Calculated properties

compound & symmetry & case & method & remark & surface energy [J/m2] & experimental value \\
\hline
LaRuB₄ & Pbam, #55 & (041) facet & r²SCAN & - & 1.99 & - \\
CoAl₆ & Cmcm, #63 & (221) facet, without spin polarization & PBEsol & perhaps lowered by a distortion & 1.10 & - \\
MgZr₃Co₈ & R3m, #160 & (112̄0) facet & r²SCAN & - & 2.33 & - \\
YCu₂Si₂ & I4/mmm, #139 & (103) facet, terminated by Cu over Si & r²SCAN & - & 1.42 & - \\
monoclinic tridymite (SiO₂) & Cc, #9 & (102̄) facet & r²SCAN & may be polar & 2.09 & SiO2 (phase not stated): mean surface energy = 0.287 J/m² \\
Bi₃RhZrIr₃O₁₄ & R3̄m, #166 & (202̄5) facet & PBEsol & - & 1.28 & - \\
NaCdBi & Pnma, #62 & (112) facet & r2SCAN+rVV10 & - & 0.47 & - \\
L21 Pd₂ZrSn & - & (100) facet & r²SCAN & - & 1.60 & - \\
MnNiAl2 & P4/mmm & (110) surface & r²SCAN & - & 1.76 & - \\
AgAs₂P & I4̄2d, #122 & (116) facet & r2SCAN+rVV10 & - & 0.56 & - \\
Pb₂ScRuO₆ & C2/m, #12 & (101̄) facet & r²SCAN & - & 0.99 & - \\
RuPtO₄ & P2₁/c, #14 & (010) facet, slab thickness = 9.0 Å & TM & doubtful: it includes the strain energy of another functional's geometry & 1.77 & - \\
ordered Ba₀.₅Sr₀.₅I₂ & P2₁2₁2₁, #19 & (110) facet & r2SCAN+rVV10 & - & 0.32 & - \\
Rh₂Pt₇ & C2/m, #12 & (113̄) facet & r2SCAN+rVV10 & - & 2.17 & - \\
Fe₄Co₅Ge & C2/m, #12 & (312̄) facet & r²SCAN & - & 2.39 & - \\
Zr₃BeO & Cmcm, #63 & (010) facet & r²SCAN & - & 1.61 & - \\
TaWCoTl & I4/mmm & (001) surface & r²SCAN & - & 0.59 & - \\
ZnGa₃Al₂As₆ & P4̄m2, #115 & (100) facet & r²SCAN & - & 0.75 & - \\
Ni₂P₂O₇ & C2/m, #12 & (111̄) facet, terminated by a half layer of O over a half layer of O and P & r2SCAN+U & - & 1.10 & - \\
NdP₅ & P2₁/m, #11 & (001) facet, slab thickness = 5.2 Å & r²SCAN & doubtful: it includes the strain energy of another functional's geometry & 0.86 & - \\
Ca₂Ir₂In & P4/mbm, #127 & (100) facet, slab thickness = 13.7 Å & HSE12s & doubtful: it includes the strain energy of another functional's geometry & 1.12 & - \\
Li₅YS₄ & P2/m, #10 & (100) facet & r²SCAN & - & 0.46 & - \\
Ta₂V₃Si & P6₃/mmc, #194 & (112̄0) facet, terminated by a half layer of V over Ta₂VSi & r²SCAN & - & 2.66 & - \\
HgIBr & Cmc2₁, #36 & (111) facet & r2SCAN+rVV10 & - & 0.16 & - \\